compound; symmetry; case; functional; remark; result; experimental value
FeCr2SeS3; No. 8; evaluated at temperature T = 300 K; DFT-r2SCAN; -; "cubic force at classical thermal amplitudes (% of harmonic) 17; four-phonon scattering as a percentage of all scattering of heat-carrying phonons 11; coherence contribution to lattice thermal conductivity in percent 5"; -
Mn3Ru; No. 221; -; WC; doubtful; theoretical band gap 0.00 eV; -
Cu3Li; No. 221; -; SevenNet-0 (machine-learned potential); -; "isotropic shear modulus μ (Hill approximation) 42.41 GPa; VRH Young's modulus 114.2 GPa; single-crystal elastic constant C11 157.0 GPa; single-crystal elastic constant C12 107.6 GPa; single-crystal elastic constant C44 60.89 GPa; ν (Hill average) 0.347"; -
α-Fe; -; -; AM05; -; "G_iso 106 GPa; E_iso 275 GPa; isotropic transverse contraction ratio 0.297; single-crystal elastic constant C11 326 GPa; single-crystal elastic constant C12 174 GPa; single-crystal elastic constant C13 174 GPa"; shear modulus 81.6 GPa (bcc), Young's modulus 211 GPa (bcc), Poisson's ratio 0.28 (α, 293 K), C11 234 GPa (single crystal, 300 K), C12 135 GPa (α, single crystal, 298 K)
Ni2AuGa; Fm-3m; -; DFT-r2SCAN; -; heat of formation -0.13 eV per atom; -
P-3m1 Ti2O(01-11)/P-3m1 SrMg2N2(10-11) Schottky contact; -; -; r2SCAN+rVV10 with HSE06 band edges; this method failed a lab check: a barrier's change between two metals on one substrate; "Schottky barrier Φ_n 1.45 eV; Schottky barrier Φ_p 1.50 eV"; -
rutile-type TiO2(110) with a Pb(001) overlayer; -; -; r2SCAN+rVV10; -; metal–substrate distance 2.29 Å; -
KNaWCl6; No. 163; -; r2SCAN+U+rVV10; -; magnetization M 0.22 μB/atom; -